Within PET-OMat-S (machine-learned potential), sulvanite-type Cu3TaS4 [P-43m] is found to have a volume of the unit cell of 169.1 Å³ and a number of atoms in the cell of 8. LaScGeN2O2 [P3m1] was studied in r2SCAN, where its volume of the unit cell equals 110.7 Å³ and its number of formula units Z equals 1.